Formula, Space group, System, Method, Remark, Result
SrBa5O6, "C2/m, monoclinic", "substitutional F on the O site, Wyckoff site 8j, x = 0.24, y = 0.34, z = 0.74, optimal growth conditions for forming the defect", r²SCAN with HSE06 band edges, further charges may be stable, defect formation energy of the +1 charge state for EF at the valence band edge -3.09 eV
LaY7O12, C2/c, "Sm on La's site, in the growth that favours it most", r²SCAN with HSE06 band edges, -, defect formation energy of the 0 charge state for EF at the valence band edge -0.08 eV; defect formation energy of the -1 charge state for EF at the valence band edge 5.14 eV; defect formation energy of the -2 charge state for EF at the valence band edge 10.82 eV
BeGeAs2, I-42d, "Al on Ge's site, in the growth that favours it most", r²SCAN with HSE06 band edges, -, defect formation energy of the 0 charge state for EF at the valence band edge 0.50 eV; defect formation energy of the -1 charge state for EF at the valence band edge 0.53 eV
BiAg2SbSe4, "Imma, orthorhombic", "substitutional Pr on the Bi site, at the chemical potential limit most favorable to the defect", r²SCAN with HSE06 band edges, -, defect formation energy of the 0 charge state for EF at the valence band edge 0.22 eV
AlCuSeS, "I212121, orthorhombic", "substitutional Si on the Al site, at the chemical potential limit most favorable to the defect", r²SCAN with HSE06 band edges, further charges may be stable, defect formation energy of the +1 charge state for EF at the valence band edge -0.40 eV; defect formation energy of the 0 charge state for EF at the valence band edge 1.74 eV; defect formation energy of the -1 charge state for EF at the valence band edge 3.71 eV
antiperovskite BiSr3N, -, "substitutional Tb on the Sr site, at the chemical potential limit most favorable to the defect", r²SCAN+rVV10 with HSE06 band edges, -, defect formation energy of the +1 charge state for EF at the valence band edge 0.25 eV; defect formation energy of the 0 charge state for EF at the valence band edge 1.17 eV
Ca3SiO, "Imma, orthorhombic", "H interstitial, at the chemical potential limit most favorable to the defect", r²SCAN with HSE06 band edges, further charges may be stable, defect formation energy of the +1 charge state for EF at the valence band edge 0.75 eV; defect formation energy of the -1 charge state for EF at the valence band edge 1.87 eV
PdTa2S6, "C2/m, monoclinic", "S monovacancy, 4i, frac. coords. 0.34 0 0.46, growth conditions minimizing the defect's E_form", r²SCAN+rVV10 with HSE06 band edges, further charges may be stable, defect formation energy of the +2 charge state for EF at the valence band edge 0.92 eV; defect formation energy of the +1 charge state for EF at the valence band edge 1.16 eV; defect formation energy of the 0 charge state for EF at the valence band edge 1.45 eV